Computed values

When Ni20V3P6 (Fm-3m) (double counting: fixed, bands: pbesol, kelvin: 600) is calculated with PBEsol+DMFT at 600 K with a fixed double counting, paramagnetic, the paramagnet's gap by DMFT is 0.0 eV, the mass enhancement by DMFT is 2.32, the electronic heat capacity coefficient γ by DMFT, per formula unit is 186.3 mJ/(mol K²), the paramagnet's largest lasting local moment along one axis by DMFT is 2.05 μB and the largest instantaneous local moment along one axis by DMFT is 2.62 μB.